| compound | space group | functional | remark | result |
|---|---|---|---|---|
| Co2HfSc | No. 221 | DFT (PBE) | - | unit cell volume 250.1 Å³; number of atoms in the cell 16 |
| Al5InN5P | No. 156 | DFT (PBEsol) | - | unit cell volume 150.6 Å³; number of formula units Z 1; volume per atom 12.55 Å³ |
| Sb | Pm-3m | DFT (PBE) | - | conventional cell volume 29.98 Å³; number of atoms in the cell 1; volume per atom 29.98 Å³ |
| PtPdIr2Ca4N4 | No. 69 | PET-OMat-S (machine-learned potential) | - | conventional cell volume (Z = 4) 819.4 Å³ |
| InGa3P2Bi2 | No. 38 | hybrid DFT (HSE06) | - | unit cell volume (16 atoms) 433.9 Å³ |
| In2Se | Fmm2 | PET-OMat-S (machine-learned potential) | - | cell volume V 364.8 Å³; number of atoms in the cell 12 |
| Sn5Li13 | No. 164 | WC | - | unit cell volume (18 atoms) 320.7 Å³ |
| InCs2Br5 | No. 62 | r2SCAN+rVV10 | - | cell volume (32 atoms) 1158 Å³; volume per atom 36.19 Å³ |
| LuS2 | No. 14 | hybrid DFT (HSE06) | - | volume of the unit cell 230.3 Å³; number of atoms in the cell 12 |
| AuCuSb4 | No. 43 | SevenNet-0 (machine-learned potential) | doubtful: it relaxed to a cell whose proportions differ from the given one's by over 8% | unit cell volume 1196 Å³; number of atoms in the cell 48; volume per atom 24.92 Å³ |
| Nb4Zn3Al6Si3 | Pmm2 | DFT (PBEsol) | - | unit cell volume (16 atoms) 240.0 Å³ |
| Ni2SnTe2 | P63/mmc | DFT (r2SCAN) | - | unit cell volume (10 atoms) 211.7 Å³; volume per atom 21.17 Å³ |
| RuMnP | No. 189 | DFT (r2SCAN) | - | unit-cell volume (9 atoms) 120.2 Å³; volume per atom 13.36 Å³ |
| AlGaSc2N4 | No. 156 | DFT (PBEsol) | - | unit cell volume 200.5 Å³; number of formula units Z 2 |
| RhCd3RbO5 | No. 10 | DFT (r2SCAN) | - | unit cell volume (Z = 2) 267.8 Å³ |
| MgCu4O5 | No. 87 | r2SCAN+rVV10 | - | unit cell volume 195.6 Å³; number of atoms in the cell 20 |
| Co3Mn4 | No. 148 | DFT (r2SCAN) | - | volume of the conventional unit cell (hexagonal axes, 42 atoms) 499.4 Å³ |
| InPt2Zr | No. 123 | DFT (r2SCAN) | - | unit cell volume (4 atoms) 72.89 Å³; volume per atom 18.22 Å³ |
| AgBa | No. 62 | DFT (r2SCAN) | - | volume of the unit cell (Z = 4) 290.6 Å³ |
| NbTaCrN3 | No. 156 | DFT (PBEsol) | - | unit cell volume (Z = 1) 58.98 Å³; volume per atom 9.830 Å³ |
| Bi2PtCs2 | No. 63 | DFT (PBE) | - | unit cell volume (Z = 4) 869.8 Å³ |
| AlH3 | R-3c | PET-OMAD-S (machine-learned potential) | - | cell volume (hexagonal axes) 193.1 Å³; number of formula units Z 6; volume per atom 8.044 Å³ |
| NbScSr2O6 | No. 225 | MACE-MPA-0+D3(BJ) (machine-learned potential) | - | unit cell volume (Z = 4) 539.8 Å³ |
| In2B3P4As | No. 160 | DFT (r2SCAN) | - | unit-cell volume (hexagonal axes) 497.9 Å³; number of atoms in the cell 30 |